DFT results

AFQMC gives cubic CaGeO3 perovskite a cohesive energy of 5.291 eV atom⁻¹. r2SCAN with HSE06 band edges gives a missing S atom (v_S) in Ag2CdGeS4 [Pmn21] (site 4b at 0.23 0.83 0.88, in the growth that favours it most) (remark: further charges may be stable) an E_f(q = +2, EF = E_VBM) of 0.48 eV, an E_f(q = +1, EF = E_VBM) of 1.21 eV and an E_f(q = 0, EF = E_VBM) of 1.59 eV. r2SCAN+rVV10 gives LiAsF6·3H2O [P63mc] a valence-band separation Ev1 − Ev2 of 0.12 eV. r2SCAN+U predicts that ScWMoO6 [P-31c] (at 600 K) has an ω at 50% κph accumulation of 59 cm⁻¹ and an ω at 90% κph accumulation of 183 cm⁻¹. r2SCAN gives Gd3TlC [Pm-3m] a mean atomic volume of 24.6 Å3/atom. r2SCAN gives BaAgSeF(101) [P4/nmm] (outermost layer Ba, subsurface AgF, from the bulk band edges) a surface ionization potential (IP) of 3.07 eV. r2SCAN predicts that NbRh4Pt4 [I4/mmm] has a mean atomic volume of 14.7 Å3/atom. r2SCAN gives crystalline Ta3TiN4 in contact with HfSiO4, interfacial oxygen 4.5 nm⁻² (remark: a learned potential made the glass; this method failed its lab check) a Φm,eff of 5.368 eV. r2SCAN+U+rVV10 predicts that TiNbI6 [C2/m] has a shortest Nb–I distance of 2.81 Å and a shortest Ti–I distance of 2.81 Å. r2SCAN predicts that CuHg2TlSe4 [Cm] has an enthalpy of formation of -0.25 eV atom⁻¹. r2SCAN predicts that a neutral missing Ga atom (v_Ga) (5-fold site) in La2Pd4Ga3Si [C222] (30-atom cell, from the pure elements) has a formation enthalpy of 1.92 eV. r2SCAN predicts that KSi2O3N [P6322] has a mean Bader atomic volume of potassium of 19.0 Å³, a mean Bader atomic volume of silicon of 2.8 Å³, a mean Bader atomic volume of oxygen of 16.6 Å³ and a mean Bader atomic volume of nitrogen of 20.4 Å³.